GGA-PBE gives cubic Y-Os-Fe compound Y₁₁OsFe₃ (#225) a unit cell volume (Z = 8) of 3031 Å³.

PBE0 gives LiLa2TaO6 (P21/c) a conventional cell volume (Z = 2) of 259.0 Å³ and a volume per atom of 12.95 Å³.

r²SCAN gives cubic radium hafnium oxide (RaHfO₃) (#221) a cell volume (Z = 1) of 75.05 Å³ and a volume per atom of 15.01 Å³.

PET-OMat-S (machine-learned potential) gives Zr4S7Te (R3m) a conventional cell volume (hexagonal axes) of 897.1 Å³ and a number of formula units Z of 3.

r2SCAN+U predicts that orthorhombic cesium chromium vanadium fluoride (CsCrVF₆) (#74) has a volume of the unit cell of 568.4 Å³, a number of atoms in the cell of 36 and a volume per atom of 15.79 Å³.

r2SCAN+rVV10 predicts that orthorhombic barium magnesium tin telluride (Ba₂MgSnTe₅) (#36) has a volume of the conventional unit cell of 1292 Å³ and a number of formula units Z of 4.

SevenNet-l3i5 (machine-learned potential) gives orthorhombic Mn-Cu-Al compound Mn₃CuAl₄ (#47) a cell volume V of 101.7 Å³ and a number of formula units Z of 1.

mBEEF predicts that hexagonal Na₃Ca₃P₂Sb (#189) has a cell volume of 221.1 Å³ and a number of atoms in the cell of 9.

PET-OMAD-S (machine-learned potential) gives BaRu2BGe2 (P4/mmm) a volume of the unit cell of 105.6 Å³ and a number of formula units Z of 1.

r²SCAN predicts that hexagonal Sc₂SbS (#194) has a cell volume of 170.4 Å³, a number of formula units Z of 2 and a volume per atom of 21.30 Å³.

optB88-vdW predicts that Ba2SmInSe5 (Cmc21) has a unit-cell volume of 1099 Å³, a number of formula units Z of 4 and a volume per atom of 30.52 Å³.

PET-OMAD-S+D3(BJ) (machine-learned potential) predicts that chalcopyrite AgAlS₂ has a cell volume (16 atoms) of 321.1 Å³.

r2SCAN+rVV10 predicts that orthorhombic zirconium chloride (ZrCl₄) (#65) has a conventional cell volume of 265.3 Å³ and a number of atoms in the cell of 10.

r²SCAN predicts that orthorhombic scandium iridium silicide (ScIrSi) (#62) has a unit cell volume (12 atoms) of 190.9 Å³.

PET-OMat-S (machine-learned potential) predicts that monoclinic Ir-Co-Au compound Ir₁₀CoAu (#12) has a unit cell volume (24 atoms) of 348.4 Å³ and a volume per atom of 14.51 Å³.

GGA-PBEsol gives body-centered cubic W a unit cell volume of 31.41 Å³ and a number of atoms in the cell of 2.

PET-MAD-S 1.6 (machine-learned potential) predicts that WTaRu6 (P-6m2) has a conventional cell volume of 113.9 Å³ and a number of atoms in the cell of 8.

r²SCAN predicts that trigonal Y-Mn-Ni compound Y₂MnNi₃ (#164) has a cell volume V of 288.9 Å³ and a number of atoms in the cell of 18.

r2SCAN+rVV10 gives rhombohedral InAlSi₂Te₆ (#146) a unit-cell volume (hexagonal axes) of 904.2 Å³, a number of atoms in the cell of 30 and a volume per atom of 30.14 Å³.

r2SCAN+U gives trigonal rubidium chromium fluoride (Rb₂CrF₆) (#164) a volume of the conventional unit cell of 140.5 Å³ and a number of formula units Z of 1.

r2SCAN0 predicts that orthorhombic CsB₃O₅ (#19) has a unit cell volume of 486.0 Å³ and a number of formula units Z of 4.

GGA-PBEsol predicts that orthorhombic In₅NP₄ (#44) has a unit-cell volume (Z = 2) of 461.3 Å³.

rigid-ion Morse (force field) predicts that monoclinic zirconium oxide (ZrO₂) (#12) has a unit cell volume of 361.6 Å³ and a number of formula units Z of 8.

r²SCAN gives rhombohedral platinum oxide (Pt₃O₈) (#148) a unit cell volume (hexagonal axes) of 350.3 Å³ and a number of atoms in the cell of 33.